- Na2ZnPtO4 in P2/c: r²SCAN unit cell volume (16 atoms) 175.2 Å³
- Au2N2C2SO in Pm: rVV10 unit cell volume (8 atoms) 144.9 Å³
- Sr2Cu2MgO2S2 in I4/mmm: GGA-PBEsol unit cell volume (Z = 2) 273.2 Å³
- Ga2S2Te in I41md: r2SCAN+rVV10 unit cell volume 505.5 Å³, number of atoms in the cell 20
- Sr2CN2Cl2 in P-3m1: HSE unit cell volume 171.8 Å³, number of formula units Z 1
- GaAlPBi in Pmm2: PET-OMat-S (machine-learned potential) unit cell volume (4 atoms) 106.5 Å³, volume per atom 26.61 Å³
- tin dioxide (SnO2) in P-3m1: CHGNet 0.3.0+D3(BJ) (machine-learned potential) unit cell volume 40.78 Å³, number of formula units Z 1
- naquite (iron monosilicide): PET-MAD-S 1.6 (machine-learned potential) unit cell volume 85.68 Å³, number of atoms in the cell 8, volume per atom 10.71 Å³
- dicalcium silicate (Ca2SiO4) in P-42m: r²SCAN unit cell volume 111.4 Å³, number of atoms in the cell 7, volume per atom 15.91 Å³
- GeSiCSn in R3m: DFT-LDA unit cell volume (hexagonal axes, 12 atoms) 202.4 Å³
- ScGaO3 in P63/mmc: SevenNet-l3i5 (machine-learned potential) unit cell volume (10 atoms) 113.4 Å³
- ThCuPO in P4/nmm: r²SCAN unit cell volume 125.8 Å³, number of atoms in the cell 8, volume per atom 15.73 Å³
- SnPbSi2CGe3 in Cm: r²SCAN unit cell volume 353.0 Å³, number of formula units Z 2
- Rb2ThPbS4 in P2/m: MS0 unit cell volume 242.8 Å³, number of atoms in the cell 8, volume per atom 30.36 Å³
- Pb7S5Se2 in R-3m: r²SCAN unit cell volume (hexagonal axes) 1152 Å³, number of atoms in the cell 42
- In2Au3Sb5 in R3m: HISS unit cell volume (hexagonal axes, Z = 3) 924.9 Å³
- Cu4Co4Pt2MnNi in I4/mmm: GGA-PBEsol unit cell volume 284.4 Å³, number of atoms in the cell 24, volume per atom 11.85 Å³
- CsMnS3 in P-1: r2SCAN+rVV10 unit cell volume 271.1 Å³, number of formula units Z 2
- HfGa2 in P6/mmm: rev-vdW-DF2 unit cell volume 52.44 Å³, number of atoms in the cell 3
- WRuIrCu in Pmmm: r²SCAN unit cell volume 55.24 Å³, number of atoms in the cell 4
- Hf3ReRu2Si3 in Amm2: r2SCAN+rVV10 unit cell volume (Z = 2) 277.9 Å³
- Hf2WAl2Ga in C2/m: r2SCAN+SOC unit cell volume (Z = 2) 206.6 Å³
- KLaTiO4 in P4/nmm: DFT-LDA unit cell volume (14 atoms) 189.4 Å³
- Zr6RhPd2 in I4/mcm: r²SCAN unit cell volume (36 atoms) 720.4 Å³, volume per atom 20.01 Å³
- elpasolite K2LiAlF6: GGA-PBE unit cell volume 509.2 Å³, number of formula units Z 4
- Ba4CaCu2Cr4F28 in C2: r2SCAN+U unit cell volume (Z = 2) 1075 Å³
- FeCoNi5Pt in Immm: EAM (force field) unit cell volume (Z = 2) 179.2 Å³
- Y5ON4 in Immm: r²SCAN unit cell volume (20 atoms) 289.4 Å³
- GaSbS2 in R-3m: GGA-PBEsol unit cell volume (hexagonal axes, Z = 3) 254.0 Å³, volume per atom 21.17 Å³
- Fe4CoNi3 in Fmm2: MEAM (force field) (remark: not the ground state) unit cell volume 368.8 Å³, number of atoms in the cell 32
- B2 CoTi in Pm-3m: SevenNet-0 (machine-learned potential) unit cell volume 26.43 Å³, number of formula units Z 1
- Ga2Al5As4Bi3 in R3m: optPBE-vdW unit cell volume (hexagonal axes) 1166 Å³, number of formula units Z 3